Calculated properties

| compound | symmetry | method | result |
|---|---|---|---|
| Ba2Ag4Zn3Al | P-4m2 | DFT-r2SCAN | average Bader volume of Ba 27.1 Å^3; average Bader volume of Ag 26.2 Å^3; average Bader volume of Zn 19.2 Å^3; average Bader volume of Al 17.1 Å^3 |
| CsBaHg4 | P6/mmm | DFT-r2SCAN | average Bader volume of Cs 43.3 Å^3; average Bader volume of Ba 28.3 Å^3; average Bader volume of Hg 37.0 Å^3 |
| K2H4TeO6 | C2/c | r2SCAN+rVV10 | average Bader volume of K 20.5 Å^3; average Bader volume of H 1.6 Å^3; average Bader volume of Te 8.7 Å^3; average Bader volume of O 17.1 Å^3 |
| Fe5Rh6Cu | Cmmm | DFT-r2SCAN | average Bader volume of Fe 10.2 Å^3; average Bader volume of Rh 16.3 Å^3; average Bader volume of Cu 11.0 Å^3 |
| HfTiCSb | P-6m2 | DFT-r2SCAN | average Bader volume of Hf 13.3 Å^3; average Bader volume of Ti 9.8 Å^3; average Bader volume of C 14.5 Å^3; average Bader volume of Sb 26.9 Å^3 |
| C9H10Br2N2O3 | P-1 | r2SCAN+rVV10 | average Bader volume of C 8.3 Å^3; average Bader volume of H 5.7 Å^3; average Bader volume of O 17.6 Å^3; average Bader volume of N 11.9 Å^3; average Bader volume of Br 33.7 Å^3 |
| Ti2Mn4Ga3 | C2/m | DFT-r2SCAN | average Bader volume of Ti 11.4 Å^3; average Bader volume of Mn 14.7 Å^3; average Bader volume of Ga 17.7 Å^3 |
| Ag2MnSiSe4 | Pmn21 | r2SCAN+rVV10 | average Bader volume of Ag 23.0 Å^3; average Bader volume of Mn 15.3 Å^3; average Bader volume of Si 8.6 Å^3; average Bader volume of Se 31.2 Å^3 |